Calculated properties

Crystal & Symmetry & System & Theory & Remark & Unpaired electrons (charge 0) & Unpaired electrons (charge -1) \\
\hline
BaO2Sr & R-3m & K on the Ba site (K_Ba) & r2SCAN with HSE06 band edges & further charges may be stable & 1 & 0.00 \\